According to r2SCAN+U+rVV10, Mn5AuCl12 (C2/m) has a cell volume of 829.4 Å³ and a number of formula units Z of 2.

According to WC, Rb3GaH6 (Fm-3m) has a cell volume of 676.4 Å³ and a number of atoms in the cell of 40.